{"compound": "Mn2Sn3O8", "space_group": "P6_3mc", "method": "r2SCAN", "unit cell volume (26 atoms) [Å³]": 331.0}
{"compound": "KInSnTe4", "space_group": "I222", "method": "r2SCAN+rVV10", "unit cell volume [Å³]": 536.2, "number of formula units Z": 2, "volume per atom [Å³]": 38.30}
{"compound": "ZrSOI2", "space_group": "P-1", "method": "r2SCAN+D3(BJ)", "volume of the conventional unit cell [Å³]": 283.9, "number of formula units Z": 2}
{"compound": "AgCu3O2", "space_group": "R-3m", "method": "PBEsol", "conventional cell volume (hexagonal axes, 18 atoms) [Å³]": 247.9, "volume per atom [Å³]": 13.77}
{"compound": "MoCoZn", "space_group": "I4mm", "method": "r2SCAN", "cell volume V (Z = 2) [Å³]": 79.50}
{"compound": "C10H14N4O2", "space_group": "Cc", "method": "r2SCAN+rVV10", "cell volume [Å³]": 997.2, "number of formula units Z": 4}
{"compound": "CsAu3S2", "space_group": "P-3m1", "method": "PET-OMat-S (machine-learned potential)", "volume of the conventional unit cell [Å³]": 198.8, "number of atoms in the cell": 6}
{"compound": "Rb3LuCl6", "space_group": "R-3", "method": "SevenNet-0 (machine-learned potential)", "unit-cell volume (hexagonal axes) [Å³]": 1062, "number of atoms in the cell": 30}
{"compound": "Ti2PdNiSi4", "space_group": "Pm", "method": "PBEsol", "unit cell volume (Z = 1) [Å³]": 110.6}
{"compound": "Rb2Li2ZrS4", "space_group": "C222", "method": "PBEsol", "unit cell volume (18 atoms) [Å³]": 473.9}
{"compound": "CuPd", "space_group": "P3m1", "method": "r2SCAN", "unit cell volume [Å³]": 53.49, "number of formula units Z": 2, "volume per atom [Å³]": 13.37}
{"compound": "Ru3Sb", "space_group": "Pm-3m", "method": "PBE", "unit cell volume (Z = 1) [Å³]": 61.48}